Computed values

According to r2SCAN meta-GGA, AlRu2O6 [P321] has a volume of the conventional unit cell of 264.9 Å³, a number of formula units Z of 3 and a volume per atom of 9.810 Å³.

At the PET-OMat-S (machine-learned potential) level, W2N [R-3m] shows a unit cell volume (hexagonal axes) of 110.1 Å³ and a number of formula units Z of 3.

At the HISS level, BaIrAl4 [Pmma] shows a volume of the conventional unit cell of 254.3 Å³ and a number of formula units Z of 2.

At the r2SCAN meta-GGA level, B6P [Pmna] shows a volume of the conventional unit cell of 251.7 Å³ and a number of formula units Z of 4.

At the DFT (PBEsol) level, Al7PSb6 [I-4m2] shows a unit cell volume (Z = 2) of 777.4 Å³.

At the r2SCAN+D3(BJ) level, CCl3F3Ge [C2/m] shows a unit cell volume of 693.8 Å³ and a number of atoms in the cell of 32.

According to r2SCAN+rVV10, LaHfSbO5 [P2_1/c] has a unit cell volume of 957.4 Å³ and a number of formula units Z of 8.

According to r2SCAN meta-GGA, HfCoSi [Pnma] has a cell volume V (Z = 4) of 170.1 Å³.

At the r2SCAN+D4 level, AgSbTe3 [R3m] shows a cell volume (hexagonal axes, Z = 3) of 423.9 Å³ and a volume per atom of 28.26 Å³.

At the r2SCAN meta-GGA level, TiZnGa2 [P4_2/mmc] shows a cell volume V (Z = 2) of 118.6 Å³.

According to r2SCAN meta-GGA, AgAlGeSe4 [I-4] has a unit cell volume of 355.9 Å³ and a number of atoms in the cell of 14.

According to r2SCAN+rVV10, Na2BiSbSe4 [P2/m] has a cell volume of 207.0 Å³ and a number of formula units Z of 1.

According to HSE06 hybrid DFT, Lu2SiSe [R-3m] has a unit cell volume (hexagonal axes) of 280.6 Å³ and a number of formula units Z of 3.

According to r2SCAN+rVV10, HgCd4S5 [I-4] has a unit-cell volume of 502.8 Å³ and a number of formula units Z of 2.

At the DFT-LDA level, AgCuAl [F-43m] shows a unit cell volume of 192.3 Å³ and a number of formula units Z of 4.

At the r2SCAN+SOC level, V4C3 [C2/m] shows a unit cell volume (Z = 2) of 138.7 Å³.

At the r2SCAN meta-GGA level, stannite-type Cu2MnGeTe4 shows a volume of the conventional unit cell of 446.1 Å³ and a number of formula units Z of 2.

According to PET-OMAD-S (machine-learned potential), ScGa2Al3N6 [P3m1] has a volume of the unit cell of 136.4 Å³ and a number of atoms in the cell of 12.

At the r2SCAN meta-GGA level, La3Cu4Zn4 [Immm] shows a unit-cell volume (Z = 2) of 444.2 Å³.

At the MACE-MPA-0+D3(BJ) (machine-learned potential) level, In6P4SbAs [Cm] shows a unit cell volume (Z = 2) of 660.2 Å³.

According to DFT-LDA, WRh5 [P-62m] has a unit cell volume (6 atoms) of 81.30 Å³.

At the SevenNet-0 (machine-learned potential) level, Mg4Cd2Y3Ag3 [Imm2] shows a unit cell volume (Z = 2) of 536.7 Å³.

At the r2SCAN+rVV10 level, hexagonal Sc3In [P6_3/mmc] shows a unit cell volume (Z = 2) of 183.4 Å³.

At the r2SCAN meta-GGA level, BaCuZn2 [Cmcm] shows a unit cell volume of 363.6 Å³ and a number of atoms in the cell of 16.